DFT results

* trigonal Al5InN6 (space group P3m1): PET-OMAD-S (machine-learned potential) conventional cell volume (12 atoms) 135.1 Å³
* rhombohedral S2Ta (space group R-3m): optB88-vdW volume of the conventional unit cell (hexagonal axes) 353.7 Å³, number of atoms in the cell 18
* tetragonal EuH4N2 (space group I41/amd): DFT (r2SCAN) unit cell volume 318.9 Å³, number of formula units Z 4
* Cu4SnPbS4Se2 (space group Cm): DFT (LDA) unit cell volume 487.5 Å³, number of atoms in the cell 24, volume per atom 20.31 Å³